Computed values

| Compound | Space group | Functional | Result |
|---|---|---|---|
| Na3PmBi2Te6 | C2/m | r2SCAN+rVV10 | cell volume V (24 atoms) 777.6 Å³ |
| Rb2Hg2SnBr8 | C2/m | r2SCAN+rVV10 | conventional cell volume (Z = 2) 869.2 Å³ |
| Hg3O2(TeO3) | P3m1 | r2SCAN+rVV10 | volume of the conventional unit cell (Z = 1) 147.4 Å³ |
| YSc2AlN4 | P2/m | GGA-PBEsol | conventional cell volume (Z = 1) 91.09 Å³ |
| ordered In0.2Ga0.2Al0.6As | Imm2 | SevenNet-0 (machine-learned potential) | volume of the unit cell 494.1 Å³; number of atoms in the cell 20; volume per atom 24.71 Å³ |
| PtSiSb2 | P3_1 | r2SCAN+rVV10 | unit cell volume 1105 Å³; number of atoms in the cell 48 |
| Fe2NiPt5 | I4/mmm | PET-OMat-S (machine-learned potential) | unit cell volume (Z = 2) 229.2 Å³ |
| Cd2SeTe | P3m1 | SG4 | unit cell volume 249.4 Å³; number of formula units Z 2 |